DFT results

Crystal	Space group	Method	Remark	Result
tantalum monoxide (TaO)	I-4m2, no. 119	PBEsol	-	conventional cell volume 50.13 Å³; number of formula units Z 2
DyRu2Si2	I4/mmm, no. 139	r2SCAN	-	conventional cell volume (Z = 2) 164.7 Å³
copper aluminum ditelluride (CuAlTe2)	R-3m, no. 166	PBE	-	conventional cell volume (hexagonal axes, Z = 3) 272.9 Å³
CrO3Rb2	P2_1/m, no. 11	r2SCAN+U	-	conventional cell volume 459.8 Å³; number of atoms in the cell 24
CdSSe2TeZn3	P1, no. 1	r2SCAN	-	conventional cell volume 197.3 Å³; number of formula units Z 1
As2GeLa6	Amm2, no. 38	PBEsol	doubtful: it relaxed to a cell whose proportions differ from the given one's by over 8%	conventional cell volume 495.6 Å³; number of formula units Z 2
PdSb3Sc2	P-4m2, no. 115	r2SCAN-L	-	conventional cell volume 137.0 Å³; number of atoms in the cell 6
As2Cs5Cu	R-3m, no. 166	PET-OMat-S (machine-learned potential)	-	conventional cell volume (hexagonal axes) 973.6 Å³; number of atoms in the cell 24; volume per atom 40.57 Å³
CdHg3MgS5	R3m, no. 160	LDA	-	conventional cell volume (hexagonal axes) 722.1 Å³; number of formula units Z 3; volume per atom 24.07 Å³
O6SnTa3	P6_3, no. 173	r2SCAN	-	conventional cell volume 281.0 Å³; number of formula units Z 2
O9Pr2Ta2	C2/m, no. 12	PBEsol	-	conventional cell volume 344.6 Å³; number of atoms in the cell 26
La2MnFeO6	R-3	PBEsol	-	conventional cell volume (hexagonal axes, 30 atoms) 342.7 Å³